DFT results

Hf2ZrAl(101) (P4/mmm), top layer HfZr, then HfAl | r2SCAN meta-GGA | work function: 3.4 eV